{"compound": "Ca2SnO4", "space_group": "Pbam", "method": "HSE06", "lattice thermal conductivity in its best direction at 300 K by the Boltzmann equation in HSE06 [W/(m K)]": 15.84}
{"compound": "CaScHf4Pt4Cu2Sn5Sb", "space_group": "P3m1", "system": "temperature: 300", "method": "HSE06", "remark": "k-mesh untested", "lattice thermal conductivity in its best direction at 300 K by the Boltzmann equation in HSE06 [W/(m K)]": 8.28, "mean lattice thermal conductivity with one isotope of each element at 300 K by the Boltzmann equation in HSE06 [W/(m K)]": 6.54, "lattice thermal conductivity along a at 300 K by the Boltzmann equation in HSE06 [W/(m K)]": 8.28, "lattice thermal conductivity along b at 300 K by the Boltzmann equation in HSE06 [W/(m K)]": 8.28, "lattice thermal conductivity along c at 300 K by the Boltzmann equation in HSE06 [W/(m K)]": 2.79}
{"compound": "BiAlO3", "space_group": "Pcca", "system": "temperature: 300", "method": "HSE06", "lattice thermal conductivity in its best direction at 300 K by the Boltzmann equation in HSE06 [W/(m K)]": 6.09, "mean lattice thermal conductivity with one isotope of each element at 300 K by the Boltzmann equation in HSE06 [W/(m K)]": 4.39, "share of the heat-carrying phonons' scattering that is by four-phonon collisions at 300 K by the Boltzmann equation in HSE06 [%]": 11.2, "free path beyond which half of the heat is carried at 300 K by the Boltzmann equation in HSE06 [nm]": 16.2, "lattice thermal conductivity along a at 300 K by the Boltzmann equation in HSE06 [W/(m K)]": 6.09, "lattice thermal conductivity along b at 300 K by the Boltzmann equation in HSE06 [W/(m K)]": 4.35}
{"compound": "LiMgAlO3", "space_group": "Imm2", "system": "temperature: 300, grain: 20", "method": "HSE06", "lattice thermal conductivity in its best direction at 300 K by the Boltzmann equation in HSE06 [W/(m K)]": 28.20, "mean lattice thermal conductivity with one isotope of each element at 300 K by the Boltzmann equation in HSE06 [W/(m K)]": 22.70, "share of the heat-carrying phonons' scattering that is by four-phonon collisions at 300 K by the Boltzmann equation in HSE06 [%]": 9.0, "free path beyond which half of the heat is carried at 300 K by the Boltzmann equation in HSE06 [nm]": 44.8, "lattice thermal conductivity along a at 300 K by the Boltzmann equation in HSE06 [W/(m K)]": 28.20, "lattice thermal conductivity along b at 300 K by the Boltzmann equation in HSE06 [W/(m K)]": 22.73}